Within HSE, Rb2Fe(SO4)2·6H2O (space group P21/c, #14) is found to have a max. abs. magnetic moment per Fe atom (within atomic spheres) of 3.49 μB.
Within HSE, (NH4)2Co(SO4)2·6H2O (space group P21/c, #14) is found to have a max. abs. magnetic moment per Co atom (within atomic spheres) of 2.66 μB.
SrPdF5 (space group C2/c) was studied in HSE, where its max. abs. magnetic moment per Pd atom (within atomic spheres) equals 0.58 μB.
CoThI (space group P-3m1, #164) was studied in HSE, where its max. abs. magnetic moment per Co atom (within atomic spheres) equals 1.43 μB.
Within HSE, Bi2MgCoO6 (space group P21/c, #14) is found to have a max. abs. magnetic moment per O atom (within atomic spheres) of 0.16 μB and a max. abs. magnetic moment per Co atom (within atomic spheres) of 0.10 μB.
Within HSE, CuPdRh2O6 (space group Cmmm, #65) is found to have a max. abs. magnetic moment per Cu atom (within atomic spheres) of 0.75 μB, a max. abs. magnetic moment per Rh atom (within atomic spheres) of 0.38 μB, a max. abs. magnetic moment per O atom (within atomic spheres) of 0.20 μB and a max. abs. magnetic moment per Pd atom (within atomic spheres) of 0.20 μB.
RbVO(PO4) (space group P212121, #19) was studied in HSE, where its max. abs. magnetic moment per V atom (within atomic spheres) equals 0.70 μB.
Within HSE, Rb4PbPa3O12 (space group Im-3m, #229) is found to have a max. abs. magnetic moment per O atom (within atomic spheres) of 0.12 μB.
Within HSE, Mn2CrTi3(PO4)6 (space group R3) is found to have a max. abs. magnetic moment per Mn atom (within atomic spheres) of 4.37 μB, a max. abs. magnetic moment per Cr atom (within atomic spheres) of 2.43 μB and a max. abs. magnetic moment per Ti atom (within atomic spheres) of 0.68 μB.
SrFeO2Cl (space group C2/m, #12) was studied in HSE, where its max. abs. magnetic moment per Fe atom (within atomic spheres) equals 3.86 μB and its max. abs. magnetic moment per O atom (within atomic spheres) equals 0.12 μB.
Cu(SeO2)2(AsF6)2 (space group C2) was studied in HSE, where its max. abs. magnetic moment per Cu atom (within atomic spheres) equals 0.81 μB.
Within HSE, Cs3Hg2NiF9 (space group P-3m1, #164) is found to have a max. abs. magnetic moment per Ni atom (within atomic spheres) of 1.76 μB.